Computed values

Task: estimate the r²SCAN shifted to the HSE06 gap + spin-orbit coupling result for C12H14Cl4N2O2U (P-1).
Answer: index of refraction at 589 nm for light polarized 41° from the c-axis 1.61, index of refraction at 31° to the b-axis for a wavelength of 589 nm 1.81 and refractive index at 589 nm for light polarized at 48° to a 1.85

Task: estimate the r²SCAN+rVV10 shifted to the HSE06 gap result for Ag3VSe3S (R3m, no. 160).
Answer: no(589 nm) 3.26 and nc(589 nm) 3.25

Task: estimate the r²SCAN+rVV10 shifted to the HSE06 gap result for TiTeO3F2 (P21/m).
Answer: index of refraction at 589 nm for light polarized perpendicular to the ab-plane 1.92, refractive index along the a axis at 589 nm 2.10 and index of refraction along b at a wavelength of 589 nm 2.16

Task: estimate the r²SCAN shifted to the HSE06 gap result for YbBPO5 (P3221).
Answer: no(589 nm) 1.71 and nc(589 nm) 1.73

Q: What does r²SCAN+rVV10 shifted to the HSE06 gap give for C6H3N3O9 (P21, no. 4)?
A: The index of refraction at 589 nm for light polarized 5° from the c-axis is 1.69, the index of refraction along b at a wavelength of 589 nm is 2.12 and the refractive index at 589 nm for light polarized almost perpendicular to the bc plane is 2.25.

Task: estimate the r²SCAN shifted to the HSE06 gap result for AgZnAsS3 (Cc).
Answer: refractive index at 589 nm for light polarized at 48° to a 2.73, index of refraction along b at a wavelength of 589 nm 2.92 and index of refraction at 589 nm for light polarized 23° from the c-axis 2.99

Task: estimate the r²SCAN shifted to the HSE06 gap result for SbO2F (Pnna, no. 52).
Answer: refractive index along the a axis at 589 nm 1.88, index of refraction along b at a wavelength of 589 nm 1.77 and nc(589 nm) 1.75

Q: What does r²SCAN shifted to the HSE06 gap give for Sr3BiV3O12 (C2/m, no. 12)?
A: The refractive index at 589 nm for light polarized at 11° to a is 2.11, the index of refraction along b at a wavelength of 589 nm is 2.14 and the index of refraction at 589 nm for light polarized 38° from the c-axis is 2.15.

Q: What does r²SCAN shifted to the HSE06 gap give for Ag3VS4 (C2/c, no. 15)?
A: The refractive index at 589 nm for light polarized at 4° to a is 3.26, the refractive index at 589 nm nearly normal to the ab plane is 3.68 and the index of refraction along b at a wavelength of 589 nm is 4.01.

Task: estimate the r²SCAN shifted to the HSE06 gap result for LaTiO2N (lanthanum titanium oxynitride) (P21, no. 4).
Answer: refractive index at 589 nm for light polarized at 7° to a 2.62, index of refraction along b at a wavelength of 589 nm 2.74 and refractive index at 589 nm nearly normal to the ab plane 2.90

Q: What does r²SCAN shifted to the HSE06 gap give for Ga2AsS4 (P4/nnc, no. 126)?
A: The no(589 nm) is 3.07 and the nc(589 nm) is 2.71.

Task: estimate the r²SCAN+U+rVV10 shifted to the HSE06 gap result for NaLiCoBr4 (I-4, no. 82).
Answer: no(589 nm) 1.77 and nc(589 nm) 1.71

Task: estimate the r²SCAN shifted to the HSE06 gap result for K2Pt(CN)4 (potassium tetracyanoplatinate(II)) (Pccn, no. 56).
Answer: refractive index along the a axis at 589 nm 1.79, index of refraction along b at a wavelength of 589 nm 1.80 and nc(589 nm) 1.75

Task: estimate the r²SCAN shifted to the HSE06 gap result for Ag3(AsF6)Cl2 (C2/m, no. 12).
Answer: refractive index at 589 nm for light polarized at 41° to a 1.69, index of refraction along b at a wavelength of 589 nm 1.73 and index of refraction at 589 nm for light polarized 46° from the c-axis 1.77

Task: estimate the r²SCAN+rVV10 shifted to the HSE06 gap result for Cs4(SH)2Se (I4/mmm, no. 139).
Answer: no(589 nm) 1.91 and nc(589 nm) 2.03

Task: estimate the r²SCAN+U shifted to the HSE06 gap result for MgMo2O5 (Cmcm, no. 63).
Answer: refractive index along the a axis at 589 nm 2.57, index of refraction along b at a wavelength of 589 nm 2.79 and nc(589 nm) 2.23